CaZnAl (Imm2); DFT (r2SCAN); conventional cell volume 259.0 Å³; number of atoms in the cell 12
TaTi$_{3}$V$_{6}$W$_{2}$ (R3m); DFT (PBEsol); unit-cell volume (hexagonal axes, 36 atoms) 540.2 Å³
TiNbRu$_{2}$ (P4/mmm); DFT (PBEsol); volume of the unit cell 58.94 Å³; number of formula units Z 1; volume per atom 14.73 Å³
YRh$_{2}$GaPb (P4/nmm); DFT (PBEsol); unit cell volume (10 atoms) 195.8 Å³
Al$_{5}$N$_{4}$Sb (R3m); DFT (LDA); unit-cell volume (hexagonal axes) 389.0 Å³; number of atoms in the cell 30
MoCoPt$_{2}$ (P4/mmm); EAM (force field); volume of the unit cell 56.80 Å³; number of formula units Z 1
KCr3Mn4O12 (Im-3); PBE+U; unit cell volume (Z = 2) 418.0 Å³
zinc blende BeO; AFQMC; unit cell volume 55.54 Å³; number of atoms in the cell 8; volume per atom 6.943 Å³
WAl (P4/mmm); hybrid DFT (HSE06); conventional cell volume (2 atoms) 30.51 Å³
FrKCuAuTe$_{2}$ (P3m1); PET-MAD-S 1.6 (machine-learned potential); volume of the conventional unit cell 200.9 Å³; number of formula units Z 1
Y4Bi2AsTe (P2/m); DFT (PBEsol); cell volume V (Z = 1) 224.4 Å³
Fe$_{2}$CoGa$_{4}$ (C2/m); DFT (r2SCAN); cell volume V 192.2 Å³; number of atoms in the cell 14